TaNbWMo [P4$_2$22, no. 93] by r²SCAN+SOC → volume of the conventional unit cell 267.6 Å³, number of formula units Z 4, volume per atom 16.73 Å³
Sr2LaAl2Sb4 [C2/m] by r²SCAN+rVV10 → volume of the conventional unit cell 557.3 Å³, number of atoms in the cell 18, volume per atom 30.96 Å³